Task: estimate the PBE+D3(BJ) result for AgGaSSe (space group P3m1).
Answer: conventional cell volume (8 atoms) 193.8 Å³

Q: What does r2SCAN give for MoNb (space group Cmmm)?
A: The conventional cell volume is 66.68 Å³ and the number of atoms in the cell is 4.

Q: What does SevenNet-l3i5 (machine-learned potential) give for Ga3Zr (space group I4/mmm)?
A: The conventional cell volume is 141.2 Å³ and the number of atoms in the cell is 8.

Q: What does SevenNet-l3i5 (machine-learned potential) give for Na2MgZrTe4 (space group P2/m)?
A: The conventional cell volume (8 atoms) is 235.8 Å³.

Q: What does r2SCAN give for Tl2CuIn3Se6 (space group R3m)?
A: The conventional cell volume (hexagonal axes, 36 atoms) is 923.4 Å³ and the volume per atom is 25.65 Å³.

Q: What does HSE06 give for MnZn3O4 (space group Pmmm)?
A: The conventional cell volume (8 atoms) is 80.42 Å³.

Task: estimate the r²SCAN+D3(BJ) result for C10H6P4O4 (space group Fmmm).
Answer: conventional cell volume (96 atoms) 1307 Å³

Q: What does MACE-MPA-0 (machine-learned potential) give for SnCd3S2Se2 (space group P3m1)?
A: The conventional cell volume is 238.2 Å³ and the number of formula units Z is 1.

Task: estimate the r2SCAN result for Ga3Sr3Ge2SbO14 (space group P321).
Answer: conventional cell volume (Z = 1) 312.1 Å³

Q: What does r²SCAN+rVV10 give for Cs4Te2Se3S (space group P2_1/m)?
A: The conventional cell volume is 747.0 Å³ and the number of formula units Z is 2.

Q: What does PBEsol give for Sc2GeSiO7 (space group Cm)?
A: The conventional cell volume (Z = 2) is 262.8 Å³.

Q: What does r2SCAN give for Ca2LaInS4 (space group P2/m)?
A: The conventional cell volume (8 atoms) is 205.1 Å³.

Task: estimate the HSE06 result for molybdenum (space group Cccm).
Answer: conventional cell volume 189.7 Å³ and number of atoms in the cell 12

Task: estimate the PBEsol result for Sc2ZnO (space group R-3m).
Answer: conventional cell volume (hexagonal axes, Z = 3) 178.7 Å³

Task: estimate the PBE+D3(BJ) result for InCuI4 (space group R-3m).
Answer: conventional cell volume (hexagonal axes, 36 atoms) 1136 Å³

Q: What does r2SCAN give for hafnium monoboride (space group Cmcm)?
A: The conventional cell volume is 103.3 Å³, the number of atoms in the cell is 8 and the volume per atom is 12.91 Å³.